crystal, symmetry, case, method, cleavage energy E_cl [J/m2]
MoReS₄, "Cm, No. 8", "freestanding sheet, 2L", PBE+D3(BJ), 0.6
TaNbS2Se2, C2/m, "sheet, 2 layers", PBE+D3(BJ), 0.5
2H-GaS, -, "freestanding sheet, 2L", PBE+D3(BJ), 0.3
CdI2-type HfS₂, -, "freestanding sheet, 3L", PBE+D3(BJ), 0.4
Mn2P2As3Cl3, P31m, "sheet, 1 layer", rev-vdW-DF2, 0.5
AlScO3, P3m1, "sheet, 1 layer", MACE-MPA-0+D3(BJ) (machine-learned potential), 1.1
SrSbSe2F, P4/nmm, "sheet, 1 layer", PBE+D3(BJ), 0.6
In₂SeS, "R3m, No. 160", "freestanding sheet, thickness 1 layer", BLYP+D3, 0.5
InGaSeTe, R3m, "sheet, 3 layers", PET-OMat-S+D3(BJ) (machine-learned potential), 0.3
BiScSTe₂, "R3m, No. 160", "freestanding sheet, 2L", PET-OMat-S+D3(BJ) (machine-learned potential), 0.7
2H-WS₂, "P6₃/mmc, No. 194", "freestanding sheet, 5L", rev-vdW-DF2, 0.4
WMoTe₄, "Pmn2₁, No. 31", "freestanding sheet, 2L", r2SCAN+D3(BJ), 0.4
W₂S₃Se, "Cm, No. 8", "freestanding sheet, thickness 1 layer", PET-OMat-S+D3(BJ) (machine-learned potential), 0.5
Sb₄S₃Se₃, "Pm, No. 6", "freestanding sheet, 2L", PBE+D3(BJ), 0.5
α-PbO, P4/nmm, "sheet, 2 layers", rev-vdW-DF2, 0.3
ScAgP2S6, P-31c, "sheet, 1 layer", DFT (LDA), 0.2